DFT results

compound	space group	method	result
Bi2 O5 Sr2	Pnma	r²SCAN	unit cell volume (Z = 4) 682.6 Å³
Ga1 O8 P2 Rb3	C2/m	MACE-MPA-0 (machine-learned potential)	unit cell volume 416.2 Å³; number of atoms in the cell 28